Simulation summary

Calculations on cubic RbTlCu₂H₄ (space group F4̄3m, cubic) (on the lattice of RbKCu2H4) with LDA yield a calculated min. direct gap of 1.398 eV.